DFT results

BaPdGa6 (P4/mmm) by DFT-r2SCAN -> conventional cell volume (Z = 1) 161.8 Å³
trigonal C5 Si3 Ta1 Ti1 (P3m1, #156) by GAM -> conventional cell volume (Z = 1) 115.9 Å³, volume per atom 11.59 Å³